{"compound": "GeSi2O6", "space_group": "C2, monoclinic", "method": "rigid-ion Morse (force field)", "unit-cell volume (18 atoms) [Å³]": 247.3}
{"compound": "BaGeC", "space_group": "Immm, orthorhombic", "method": "DFT (r2SCAN)", "cell volume V (Z = 16) [Å³]": 1188}